Computed values

r2SCAN, from the optical spectrum run on Heusler Co2FeGa finished: intraband plasma frequency = 5.98 eV
r2SCAN run on MgZr2Nb (P4/mmm) finished: N(EF) = 0.98 per eV per atom
HSE06 + SOC run on ilmenite-type zinc metastannate, p-type transport finished: Seebeck coefficient at 600 K and a carrier concentration of 1e+18 cm⁻³ = 872 μV/K, Seebeck coefficient at 600 K and a carrier concentration of 1e+19 cm⁻³ = 674 μV/K, Seebeck coefficient at 600 K and a carrier concentration of 1e+20 cm⁻³ = 476 μV/K, Seebeck coefficient at 600 K and a carrier concentration of 1e+21 cm⁻³ = 279 μV/K
HSE06 run on NiAs-type BaO (P63/mmc), (10-10) surface, 13.0 Å film finished: specific surface energy = 0.62 J m-2